With r²SCAN, we obtain for Cu₃NiAm₄ (Pm) a bulk resistivity times mean free path along the axis where the product is largest of 26.0 ×10⁻¹⁶ Ω m² and a spin polarisation of the current of -43 %.